Computed values

crystal; symmetry; method; unit cell volume [Å³]; number of formula units Z
V3Al; Pm-3n; PET-OMat-S (machine-learned potential); 111.1; 2
ErGdV2Mn2; C2/m; PBE+U; 437.8; 4